At the r²SCAN+D3(BJ)-ATM level, MgYNO (Pmc21) shows a cell volume V of 114.2 Å³, a number of formula units Z of 2 and a volume per atom of 14.27 Å³. According to DFT-r2SCAN, Na₆Ca₃P₄S₁₆ (R3m, No. 160) has a cell volume V (hexagonal axes, Z = 3) of 1913 Å³ and a volume per atom of 21.99 Å³. At the optB88-vdW level, Zn₅S₂Se₂Te (I4̄m2, No. 119) shows a cell volume V of 473.3 Å³ and a number of atoms in the cell of 20. At the MACE-MPA-0 (machine-learned potential) level, Ta₄Mo₃ (C2/m, No. 12) shows a cell volume V of 237.9 Å³ and a number of atoms in the cell of 14. At the DFT-r2SCAN level, Zr₃₂O₉N₂₇ (P31m, No. 157) shows a cell volume V of 853.4 Å³, a number of formula units Z of 1 and a volume per atom of 12.55 Å³. According to SevenNet-0 (machine-learned potential), Na4TaO4 (I4/m) has a cell volume V of 283.7 Å³ and a number of atoms in the cell of 18. At the BEEF-vdW level, Al₂Si₂S₃O₃ (P1, No. 1) shows a cell volume V of 147.2 Å³ and a number of atoms in the cell of 10. At the PET-OMAD-S+D3(BJ) (machine-learned potential) level, Sr₃Ga₂As₄ (C2/c, No. 15) shows a cell volume V of 906.3 Å³, a number of atoms in the cell of 36 and a volume per atom of 25.18 Å³. At the rev-vdW-DF2 level, Bi₂STe₂ (P2/m, No. 10) shows a cell volume V of 320.3 Å³ and a number of atoms in the cell of 10. At the DFT-r2SCAN level, LuCuSe2 (Pnma) shows a cell volume V of 359.7 Å³ and a number of atoms in the cell of 16. At the DFT-PBEsol level, Mo₂WB₆ (R3̄m, No. 166) shows a cell volume V (hexagonal axes) of 234.1 Å³ and a number of formula units Z of 3. According to PET-OMAD-S (machine-learned potential), aluminum (I4/mmm, No. 139) has a cell volume V of 32.36 Å³, a number of atoms in the cell of 2 and a volume per atom of 16.18 Å³. According to DFT-r2SCAN, LiAcW₂O₈ (P1̄, No. 2) has a cell volume V (24 atoms) of 336.0 Å³. According to DFT-r2SCAN, Sr2Ge3 (Cmcm) has a cell volume V (20 atoms) of 543.8 Å³ and a volume per atom of 27.19 Å³. According to r²SCAN+rVV10, ZrNbTiN₃ (P3̄m1, No. 164) has a cell volume V (Z = 2) of 129.3 Å³. At the DFT-r2SCAN level, beta-diniobium carbide (P3̄1m, No. 162) shows a cell volume V (9 atoms) of 126.5 Å³. At the DFT-PBEsol level, CaPd₅ (P6/mmm, No. 191) shows a cell volume V (Z = 1) of 104.8 Å³. According to DFT-r2SCAN, ScWCN (P6₃mc, No. 186) has a cell volume V of 85.12 Å³, a number of formula units Z of 2 and a volume per atom of 10.64 Å³. At the DFT-r2SCAN level, Sc₆GeTe₄S (C2/m, No. 12) shows a cell volume V (24 atoms) of 566.0 Å³ and a volume per atom of 23.58 Å³. According to DFT-r2SCAN, Y₄AsSe₃ (I4/mmm, No. 139) has a cell volume V of 385.8 Å³ and a number of formula units Z of 2. At the r²SCAN+U+rVV10 level, rubidium tetrachlorochromate(II) (Cmce, No. 64) shows a cell volume V of 801.6 Å³, a number of atoms in the cell of 28 and a volume per atom of 28.63 Å³. At the PBE+U level, Gd3NbSb5 (P63/mcm) shows a cell volume V (18 atoms) of 468.4 Å³. At the DFT-r2SCAN level, BaCu₉Sn₄ (I4/mcm, No. 140) shows a cell volume V (56 atoms) of 940.2 Å³. According to r²SCAN+D3(BJ)-ATM, Ta₂W₉Mo (P3̄m1, No. 164) has a cell volume V (12 atoms) of 192.6 Å³. According to DFT-r2SCAN, La₂Mn₃Cu₉Sb₇ (P6̄, No. 174) has a cell volume V of 402.4 Å³, a number of formula units Z of 1 and a volume per atom of 19.16 Å³. According to DFT-r2SCAN, IrNiPd4 (Amm2) has a cell volume V of 172.6 Å³ and a number of formula units Z of 2. At the DFT-r2SCAN level, Mg₆CuZn (I4/mmm, No. 139) shows a cell volume V (Z = 2) of 310.1 Å³ and a volume per atom of 19.38 Å³. According to MACE-MPA-0 (machine-learned potential), NbRu2RhAl2 (P4mm) has a cell volume V of 86.91 Å³ and a number of formula units Z of 1. At the SOGGA level, Ca₂MnN₂ (C2/m, No. 12) (remark: not the ground state) shows a cell volume V (Z = 4) of 295.3 Å³. According to DFT (LDA), Ga₂AlAsSb₂ (I4̄m2, No. 119) has a cell volume V of 251.8 Å³, a number of formula units Z of 2 and a volume per atom of 20.98 Å³. At the PET-OMat-S (machine-learned potential) level, NbNi₄ (R3̄m, No. 166) shows a cell volume V (hexagonal axes, Z = 3) of 187.6 Å³. At the DFT-r2SCAN level, Rb₂Cu₂TiS₄ (P4₂/mcm, No. 132) shows a cell volume V (18 atoms) of 415.6 Å³.